| compound | symmetry | method | result |
|---|---|---|---|
| BaMg<sub>2</sub>MnTe<sub>4</sub> | Cmcm | r²SCAN+rVV10 shifted to the HSE06 gap | long-wavelength refractive index 2.75; optical dielectric constant 7.57; real refractive index (589 nm) 3.19; Δn(λ → ∞) 0.055; birefringence at 589 nm 0.087; direct absorption onset at α = 1 μm⁻¹ 2.13 eV |
| C<sub>6</sub>H<sub>6</sub>Cl<sub>2</sub>CuN<sub>4</sub> | P2<sub>1</sub> | r²SCAN+rVV10 shifted to the HSE06 gap | long-wavelength refractive index 1.84; optical dielectric constant 3.39; real refractive index (589 nm) 1.90; Δn(λ → ∞) 0.241; birefringence at 589 nm 0.278; reciprocal dispersive power 18 |
| C<sub>15</sub>H<sub>15</sub>F<sub>3</sub>N<sub>2</sub>O<sub>2</sub>S | P-1 | r²SCAN+rVV10 shifted to the HSE06 gap | long-wavelength refractive index 1.75; optical dielectric constant 3.05; real refractive index (589 nm) 1.80; Δn(λ → ∞) 0.142; birefringence at 589 nm 0.190; reciprocal dispersive power 18 |
| O<sub>16</sub>Sr<sub>2</sub>Ti<sub>7</sub> | R-3 | r²SCAN shifted to the HSE06 gap | long-wavelength refractive index 2.34; optical dielectric constant 5.47; real refractive index (589 nm) 2.43; Δn(λ → ∞) 0.094; birefringence at 589 nm 0.108; reciprocal dispersive power 20 |